Simulation summary

Formula  Symmetry  observed  Theory  Result
C8H12N2O4S2Zn  P21  -  r2SCAN+rVV10  bandgap pressure coefficient α_P -58.1 meV/GPa; theoretical hydrostatic deformation potential of the gap (dE_g/dlnV) 1.07 eV; theoretical change in the smallest direct energy gap per unit volumetric strain 1.19 eV; bulk modulus B 18.5 GPa
C28H22Ag2Cl2O8  P-1  -  r2SCAN+rVV10  bandgap pressure coefficient α_P -47.2 meV/GPa; theoretical hydrostatic deformation potential of the gap (dE_g/dlnV) 0.75 eV; theoretical change in the smallest direct energy gap per unit volumetric strain 0.76 eV; bulk modulus B 15.9 GPa
NaAlSiO4  P213  NaAlSiO4 (calcium ferrite type, Pnma): bulk modulus 220 GPa (K' = 4.1, compression to 40 GPa)  r2SCAN  bandgap pressure coefficient α_P 58.0 meV/GPa; theoretical hydrostatic deformation potential of the gap (dE_g/dlnV) -4.56 eV; theoretical change in the smallest direct energy gap per unit volumetric strain -4.82 eV; bulk modulus B 78.7 GPa
Ca6ZrO8  Fm-3m  -  r2SCAN  bandgap pressure coefficient α_P 0.3 meV/GPa; theoretical hydrostatic deformation potential of the gap (dE_g/dlnV) -0.04 eV; theoretical change in the smallest direct energy gap per unit volumetric strain -0.04 eV; bulk modulus B 108 GPa
K2Mn3V2O8(CO3)  P63/m  -  r2SCAN+U  bandgap pressure coefficient α_P -56.4 meV/GPa; theoretical hydrostatic deformation potential of the gap (dE_g/dlnV) 4.25 eV; theoretical change in the smallest direct energy gap per unit volumetric strain 4.25 eV; d ln μ/d ln V of the magnetic moment μ 0.10; bulk modulus B 75.4 GPa
FePSe  P21/c  -  r2SCAN  bandgap pressure coefficient α_P 11.4 meV/GPa; theoretical hydrostatic deformation potential of the gap (dE_g/dlnV) -1.67 eV; theoretical change in the smallest direct energy gap per unit volumetric strain -1.82 eV; bulk modulus B 146 GPa
β-PtI2  P21/c  -  r2SCAN+rVV10  bandgap pressure coefficient α_P -99.5 meV/GPa; theoretical hydrostatic deformation potential of the gap (dE_g/dlnV) 1.76 eV; theoretical change in the smallest direct energy gap per unit volumetric strain 1.82 eV; bulk modulus B 17.7 GPa
wurtzite-stannite Ag2ZnGeS4  -  -  r2SCAN  bandgap pressure coefficient α_P 43.5 meV/GPa; theoretical hydrostatic deformation potential of the gap (dE_g/dlnV) -2.77 eV; theoretical change in the smallest direct energy gap per unit volumetric strain -2.77 eV; bulk modulus B 63.6 GPa
W3MoTe2Se6  P3m1  -  r2SCAN+rVV10  bandgap pressure coefficient α_P 58.9 meV/GPa; theoretical hydrostatic deformation potential of the gap (dE_g/dlnV) -2.26 eV; theoretical change in the smallest direct energy gap per unit volumetric strain -2.26 eV; bulk modulus B 38.3 GPa
InTiVF6  C2/c  -  r2SCAN+U  bandgap pressure coefficient α_P -12.7 meV/GPa; theoretical hydrostatic deformation potential of the gap (dE_g/dlnV) 0.41 eV; theoretical change in the smallest direct energy gap per unit volumetric strain 0.48 eV; d ln μ/d ln V of the magnetic moment μ 0.01; bulk modulus B 32.1 GPa
Zn2GaAsO6  C2/c  -  r2SCAN  bandgap pressure coefficient α_P 46.0 meV/GPa; theoretical hydrostatic deformation potential of the gap (dE_g/dlnV) -8.01 eV; theoretical change in the smallest direct energy gap per unit volumetric strain -7.36 eV; bulk modulus B 174 GPa
RbNa2BO3  Pmmn  -  r2SCAN  bandgap pressure coefficient α_P 114 meV/GPa; theoretical hydrostatic deformation potential of the gap (dE_g/dlnV) -6.17 eV; theoretical change in the smallest direct energy gap per unit volumetric strain -6.44 eV; bulk modulus B 54.1 GPa